First-principles data

Y<sub>6</sub>Fe<sub>2</sub>Zn (space group Immm, #71) was studied in r2SCAN meta-GGA, where its calculated E<sub>g</sub> equals 0.00 eV.

Within HSE06 hybrid DFT, La<sub>12</sub>Mn<sub>3</sub>Al<sub>4</sub>Se<sub>28</sub> (space group P1, #1) is found to have a calculated E<sub>g</sub> of 0.70 eV.

Zr<sub>2</sub>WNi (space group P4/mmm, #123) was studied in r2SCAN meta-GGA, where its calculated E<sub>g</sub> equals 0.00 eV.

Hf<sub>3</sub>CoIn (space group P2<sub>1</sub>/m, #11) was studied in r2SCAN meta-GGA, where its calculated E<sub>g</sub> equals 0.00 eV.

Within TPSS, MnPd<sub>7</sub> (space group Fm-3m, #225) (remark: not the ground state) is found to have a calculated E<sub>g</sub> of 0.00 eV.

Within r2SCAN meta-GGA, FeNi<sub>2</sub>Ir (space group P4/mmm, #123) is found to have a calculated E<sub>g</sub> of 0.00 eV.

Within HSE06 hybrid DFT, Hf<sub>2</sub>WC<sub>3</sub> (space group P-3m1, #164) is found to have a calculated E<sub>g</sub> of 0.00 eV.

SrCaSi<sub>2</sub>P<sub>4</sub> (space group I-4, #82) was studied in HSE06 hybrid DFT, where its calculated E<sub>g</sub> equals 2.03 eV.